Calculated properties

Formula & Space group & lab value & Method & Melting point [K] \\
\hline
cubic Mg$_{2}$Si & Fm-3m & melting point 1102 °C, or 1375 K (congruent, thermal analysis) & r2SCAN meta-GGA & 1411 \\